First-principles data

When Ge on B's site in CaGe(BO3)2 in R-3 (in the growth that favours it most) is calculated with r2SCAN with HSE06 band edges, the formation energy (charge +1, Fermi level at VBM) is -2.24 eV, the formation energy (charge 0, Fermi level at VBM) is 2.69 eV and the formation energy (charge -1, Fermi level at VBM) is 7.35 eV. When a Cd monovacancy (V_Cd) in tetragonal CdCuAgSiS4 in I-4 (in the growth that favours it most) is calculated with r2SCAN with HSE06 band edges (remark: further charges may be stable), the formation energy (charge +2, Fermi level at VBM) is 2.53 eV, the formation energy (charge +1, Fermi level at VBM) is 2.48 eV, the formation energy (charge 0, Fermi level at VBM) is 2.40 eV, the formation energy (charge -1, Fermi level at VBM) is 2.50 eV and the formation energy (charge -2, Fermi level at VBM) is 3.01 eV. We ran r2SCAN+rVV10 with HSE06 band edges on substitutional Ni on the Sn site (Ni_Sn) in tetragonal SnMgCu2Te4 in I-42m (in the growth that favours it most) and found that its formation energy (charge +2, Fermi level at VBM) is 1.88 eV, its formation energy (charge +1, Fermi level at VBM) is 1.68 eV, its formation energy (charge 0, Fermi level at VBM) is 1.29 eV, its formation energy (charge -1, Fermi level at VBM) is 1.64 eV, its formation energy (charge -2, Fermi level at VBM) is 2.59 eV and its formation energy (charge -3, Fermi level at VBM) is 4.25 eV.